Computed values

r²SCAN+rVV10 gives monoclinic CdRbS₃Tl [#9] a conventional cell volume of 2741 Å³ and a number of atoms in the cell of 96. r2SCAN predicts that monoclinic CuIn₃Si₂ [#10] has a unit cell volume of 271.6 Å³ and a number of atoms in the cell of 12.